Calculated properties

Ni3Cu4Ge2 [P-62m] was studied in r²SCAN, where its E_hull equals 102 meV per atom, its cohesive energy (E_coh) equals 4.19 eV per atom, its DOS at the Fermi level equals 0.36 per eV per atom, its bare Sommerfeld coefficient equals 7.56 mJ/(mol K²) and its mass per unit volume equals 9.04 g/cm^3.
La2Fe2Ge2C [No. 12] was studied in r²SCAN, where its E_hull equals 7 meV per atom, its cohesive energy (E_coh) equals 5.18 eV per atom, its DOS at the Fermi level equals 0.13 per eV per atom, its bare Sommerfeld coefficient equals 2.17 mJ/(mol K²) and its mass per unit volume equals 6.80 g/cm^3.